First-principles data

Nb6AgBi in P4/nmm, (001) surface by r²SCAN (remark: on (001), O nearest to Bi, H to Nb) -> kinetic barrier to dissociation of surface-bound H₂O with the r2SCAN meta-GGA 2.47 eV, activation barrier Ea for dissociative adsorption of H₂O(g) calculated with the r2SCAN functional 2.35 eV, r2SCAN saddle-point energy for H₂O dissociation 2.35 eV
LiPb₂SbSe₄ in Imma, No. 74 by r²SCAN+rVV10 -> interband contribution to ε2 at 0.5 eV 4.1, interband contribution to ε2 at 0.75 eV 6.5, interband contribution to ε2 at 1 eV 10, interband contribution to ε2 at 1.25 eV 15, interband contribution to ε2 at 1.5 eV 18, interband contribution to ε2 at 2 eV 27
Ba₂CrNbO₆ in Fm3̄m, No. 225, uniaxial [111] strain of -1.6% by GGA-PBEsol (remark: not the ground state) -> highest spin magnetic moment among all atomic sites 2.619 μ_B, E_MCA (positive: easy axis, negative: easy plane) 0.003 meV atom⁻¹, Ku 0.041 MJ/m³, orbital magnetic moment of the most magnetic element -0.037 μ_B, energy relative to the unstrained structure 2.922 meV atom⁻¹, axial stress under uniaxial loading (tensile positive) -4.399 GPa
Al_Si at the B-type NiSi₂/Si(111) interface, 1.95×10¹⁴ cm⁻² by r²SCAN (remark: an idealized interface; this method failed its lab check) -> E(impurity at interface) − E(impurity in bulk Si) -1.51 eV, energy to transfer the dopant from the NiSi₂ interior to the interface 0.47 eV, solute partitioning energy from silicon into NiSi₂ -1.99 eV
MgLi₂SnTe₄ in I4̄, No. 82 by r²SCAN -> average volume per atom 33.0 Å³/atom
CsTlZn₂P₂ in P3̄m1, No. 164 by PET-OMat-S (machine-learned potential) -> average volume per atom 26.7 Å³/atom
La₂Pd₂₁Si₆ in Fm3̄m, No. 225 by r²SCAN -> ħω_p 2.70 eV, vF,rms 3.08 ×10⁵ m/s, ρλ 25.2 ×10⁻¹⁶ Ω m²
HfMn2Cu in P4/mmm by PBEsol+SOC -> net magnetization 1.16 μ_B/atom